Simulation summary

Formula  Space group  Theory  Result
Cs3 F7 Y1  Cm  r²SCAN  EFG tensor eigenvalue V_zz for Y 4.58 ×10²¹ V/m²; η_Q(Y) 0.06
La4SnSb  C2/c  r²SCAN  EFG tensor eigenvalue V_zz for Sn 20.4 ×10²¹ V/m²; EFG tensor eigenvalue V_zz for Sb 8.77 ×10²¹ V/m²; Sb quadrupolar coupling constant C_Q (absolute value) 115 MHz; highest NQR transition frequency for Sb 34.0 MHz
Ga1 In1 Pd2 Sc4  R-3m  r²SCAN  EFG tensor eigenvalue V_zz for Pd 0.28 ×10²¹ V/m²; η_Q(Pd) 0.00; Pd quadrupolar coupling constant C_Q (absolute value) 4.48 MHz; highest NQR transition frequency for Pd 1.34 MHz; EFG tensor eigenvalue V_zz for In -2.69 ×10²¹ V/m²; η_Q(In) 0.00
Nb3 Se8 V1  R-3m  r²SCAN+rVV10  EFG tensor eigenvalue V_zz for Nb -7.39 ×10²¹ V/m²; η_Q(Nb) 0.06; Nb quadrupolar coupling constant C_Q (absolute value) 57.2 MHz; highest NQR transition frequency for Nb 9.53 MHz; EFG tensor eigenvalue V_zz for V -3.64 ×10²¹ V/m²; η_Q(V) 0.14
Ba2 Ga1 Pt4 Sn3  P-4m2  r²SCAN  EFG tensor eigenvalue V_zz for Ba -1.22 ×10²¹ V/m²; Ba quadrupolar coupling constant C_Q (absolute value) 6.95 MHz; highest NQR transition frequency for Ba 3.49 MHz; EFG tensor eigenvalue V_zz for Ga 0.39 ×10²¹ V/m²; η_Q(Ga) 0.00
Hf1 Rh3 Sc2 Si3  Amm2  r²SCAN  EFG tensor eigenvalue V_zz for Sc -0.57 ×10²¹ V/m²; η_Q(Sc) 0.11; Sc quadrupolar coupling constant C_Q (absolute value) 3.05 MHz; highest NQR transition frequency for Sc 0.653 MHz; EFG tensor eigenvalue V_zz for Hf 2.72 ×10²¹ V/m²; η_Q(Hf) 0.06
Ca1 Ge3 Zn4  P4/mmm  r²SCAN  EFG tensor eigenvalue V_zz for Ca 0.69 ×10²¹ V/m²; η_Q(Ca) 0.00; Ca quadrupolar coupling constant C_Q (absolute value) 0.676 MHz; highest NQR transition frequency for Ca 0.145 MHz; EFG tensor eigenvalue V_zz for Zn -1.14 ×10²¹ V/m²; η_Q(Zn) 0.99
Mg1 O1 Sc3  Pmmm  r²SCAN  EFG tensor eigenvalue V_zz for Mg 1.52 ×10²¹ V/m²; η_Q(Mg) 0.39; Mg quadrupolar coupling constant C_Q (absolute value) 7.30 MHz; highest NQR transition frequency for Mg 2.13 MHz; EFG tensor eigenvalue V_zz for O -2.44 ×10²¹ V/m²; η_Q(O) 0.31
Al2 Ca3 O12 Si3  Ia-3d  r²SCAN  EFG tensor eigenvalue V_zz for Ca -3.72 ×10²¹ V/m²; η_Q(Ca) 0.11; Ca quadrupolar coupling constant C_Q (absolute value) 3.67 MHz; highest NQR transition frequency for Ca 0.786 MHz; EFG tensor eigenvalue V_zz for Al 0.98 ×10²¹ V/m²; η_Q(Al) 0.00
Ba1 Na1 S3 Sb1  P21/c  r²SCAN+rVV10  EFG tensor eigenvalue V_zz for Na -1.09 ×10²¹ V/m²; η_Q(Na) 0.58; Na quadrupolar coupling constant C_Q (absolute value) 2.73 MHz; highest NQR transition frequency for Na 1.44 MHz; EFG tensor eigenvalue V_zz for Ba -2.14 ×10²¹ V/m²; η_Q(Ba) 0.07
Ir1 Rh1 Sn1 Zr1  I-4m2  r²SCAN  EFG tensor eigenvalue V_zz for Zr -3.03 ×10²¹ V/m²; η_Q(Zr) 0.00; Zr quadrupolar coupling constant C_Q (absolute value) 12.9 MHz; highest NQR transition frequency for Zr 3.87 MHz; EFG tensor eigenvalue V_zz for Rh -5.28 ×10²¹ V/m²; η_Q(Rh) 0.00
Li1 Pd2 Sn4 Yb1  Amm2  r²SCAN  EFG tensor eigenvalue V_zz for Li -0.08 ×10²¹ V/m²; η_Q(Li) 0.24; Li quadrupolar coupling constant C_Q (absolute value) 0.073 MHz; highest NQR transition frequency for Li 0.037 MHz
Al20 Cr2 Y1  Fd-3m  r²SCAN  EFG tensor eigenvalue V_zz for Y 0.00 ×10²¹ V/m²; EFG tensor eigenvalue V_zz for Cr -1.80 ×10²¹ V/m²; η_Q(Cr) 0.00; Cr quadrupolar coupling constant C_Q (absolute value) 6.52 MHz; highest NQR transition frequency for Cr 3.26 MHz
O5 Se1 Ti1  C2/c  r²SCAN  EFG tensor eigenvalue V_zz for Se -4.33 ×10²¹ V/m²; η_Q(Se) 0.84
Au2 Hf1 Pt5  I4/mmm  r²SCAN  EFG tensor eigenvalue V_zz for Hf -5.06 ×10²¹ V/m²; η_Q(Hf) 0.00; Hf quadrupolar coupling constant C_Q (absolute value) 412 MHz; highest NQR transition frequency for Hf 88.3 MHz
Ga1 In3 Te4  I-42m  r²SCAN+rVV10  EFG tensor eigenvalue V_zz for Ga 0.26 ×10²¹ V/m²; η_Q(Ga) 0.00; Ga quadrupolar coupling constant C_Q (absolute value) 1.06 MHz; highest NQR transition frequency for Ga 0.529 MHz; EFG tensor eigenvalue V_zz for Te -25.3 ×10²¹ V/m²; η_Q(Te) 0.56
Ba1 Ca2 Zn1  Immm  r²SCAN  EFG tensor eigenvalue V_zz for Ba -6.94 ×10²¹ V/m²; η_Q(Ba) 0.18; Ba quadrupolar coupling constant C_Q (absolute value) 39.6 MHz; highest NQR transition frequency for Ba 19.9 MHz; EFG tensor eigenvalue V_zz for Ca 1.58 ×10²¹ V/m²; η_Q(Ca) 0.03
F6 Hf1 Li1 Na1  P-31c  r²SCAN  EFG tensor eigenvalue V_zz for F 2.68 ×10²¹ V/m²; η_Q(F) 0.80
Ni4 Sb4 Ti1 Zr2  Pm  r²SCAN  EFG tensor eigenvalue V_zz for Ti -2.34 ×10²¹ V/m²; η_Q(Ti) 0.56; Ti quadrupolar coupling constant C_Q (absolute value) 14.0 MHz; highest NQR transition frequency for Ti 2.90 MHz
As3 Ba8 Cl4 Rh1  R-3m  r²SCAN+rVV10  EFG tensor eigenvalue V_zz for Rh 0.31 ×10²¹ V/m²; η_Q(Rh) 0.00; EFG tensor eigenvalue V_zz for As 3.81 ×10²¹ V/m²; η_Q(As) 0.14; As quadrupolar coupling constant C_Q (absolute value) 28.7 MHz; highest NQR transition frequency for As 14.4 MHz
Br2 La1 O2 Y1  P4mm  r²SCAN+rVV10  EFG tensor eigenvalue V_zz for La 6.89 ×10²¹ V/m²; η_Q(La) 0.00; La quadrupolar coupling constant C_Q (absolute value) 34.3 MHz; highest NQR transition frequency for La 7.35 MHz; EFG tensor eigenvalue V_zz for Y 10.1 ×10²¹ V/m²; η_Q(Y) 0.00
C10H10MnN4O10  P21/c  r²SCAN+rVV10  EFG tensor eigenvalue V_zz for Mn -3.93 ×10²¹ V/m²; η_Q(Mn) 0.65; Mn quadrupolar coupling constant C_Q (absolute value) 31.3 MHz; highest NQR transition frequency for Mn 8.78 MHz
Cr1 In2 O8 W1  Cmmm  r²SCAN+U  EFG tensor eigenvalue V_zz for In 7.82 ×10²¹ V/m²; η_Q(In) 0.03; In quadrupolar coupling constant C_Q (absolute value) 146 MHz; highest NQR transition frequency for In 24.3 MHz; EFG tensor eigenvalue V_zz for Cr 10.7 ×10²¹ V/m²; η_Q(Cr) 0.36
La2RhAu3Sn4  P-4m2  r²SCAN  EFG tensor eigenvalue V_zz for La 3.52 ×10²¹ V/m²; η_Q(La) 0.72; La quadrupolar coupling constant C_Q (absolute value) 17.6 MHz; highest NQR transition frequency for La 3.56 MHz; EFG tensor eigenvalue V_zz for Rh -2.38 ×10²¹ V/m²; η_Q(Rh) 0.00